| formula | space group | case | theory | remark | result |
|---|---|---|---|---|---|
| wurtzite GaN | - | F replacing N adjacent to In replacing Ga | DFT-HSE06 | - | E$_{b}$ for p-type limit, E$_{F}$ = E$_{v}$ (energy released on pairing) 0.10 eV; E$_{b}$ for E$_{F}$ = E$_{v}$ + E$_{g}$/2 (energy released on pairing) 0.10 eV; E$_{b}$ for n-type limit, E$_{F}$ = E$_{c}$ (energy released on pairing) 0.76 eV; E$_{b}$ for neutral defects (energy released on pairing) 0.76 eV |
| HfZrO$_{4}$ | #7 | La replacing Hf adjacent to Si replacing Hf, an ordered alloy | DFT-r2SCAN | some electrons of La_Hf–Si_Hf(-3) may be the host's own; some electrons of Si_Hf(-2) may be the host's own | E$_{b}$ for $\mathrm{La_{Hf}}^{-}$ + $\mathrm{Si_{Hf}}^{2-}$ -> ($\mathrm{La_{Hf}}$-$\mathrm{Si_{Hf}}$)$^{3-}$ (energy released on pairing) 0.00 eV |